r2SCAN meta-GGA gives trigonal Hf1 N4 Nb2 Sc1 (space group #164) a bulk modulus B0 of 287 GPa. r2SCAN meta-GGA predicts that Cr2Ga3Si (space group Aem2) has a total magnetic moment per atom of 0.00 μ_B/atom. r2SCAN meta-GGA gives tetragonal Cu1 Eu1 Ga3 (space group #107) an average volume of europium atoms by Bader partitioning of 19.7 Å³, an average volume of copper atoms by Bader partitioning of 16.9 Å³ and an average volume of gallium atoms by Bader partitioning of 19.0 Å³. r2SCAN meta-GGA gives RaLaAlO4 (space group P212121) an energy above the convex hull of 0.0 meV atom⁻¹, an E_coh of 6.26 eV atom⁻¹, a density ρ of 7.03 g/cm3 and a ΔHf (incl. SOC) of -3.350 eV atom⁻¹. r2SCAN+rVV10 gives rhombohedral Cd1 Ga1 S1 Sb1 (space group #160) (at 300 K) an a-axis κph within one 100 nm crystallite of 5.9 W/m-K, a lattice contribution to the thermal conductivity along b within one grain of size 100 nm of 5.9 W/m-K and a κL along c in a single 100 nm grain of 4.2 W/m-K. BLYP predicts that Zr2InC MAX phase (space group #194) has a shear modulus (isotropic average) of 72.8 GPa, an orientation-averaged Young's modulus of 178 GPa, an aggregate Poisson's ratio of 0.222, an elastic stiffness c11 of 226 GPa, an elastic stiffness c12 of 57.2 GPa and an elastic stiffness c13 of 51.5 GPa. r2SCAN+rVV10 gives YNi (space group P63/mmc) a density of states N(E) averaged over approximately EF ± 0.4 eV of 0.597 states/eV per atom. MACE-MPA-0 (machine-learned potential) gives ScAlO3 (space group Pm-3m) a GH of 124.8 GPa, a Young's modulus (Voigt–Reuss–Hill average) of 314.0 GPa, an elastic stiffness c11 of 421.1 GPa, an elastic stiffness c12 of 114.1 GPa, an elastic stiffness c44 of 108.6 GPa and a maximum zone-centre phonon frequency ω_max of the modelled cell of 844.5 1/cm. Experiment gives ScAlO3 (perovskite, Pnma) a shear modulus of 140 GPa (isotropic aggregate value).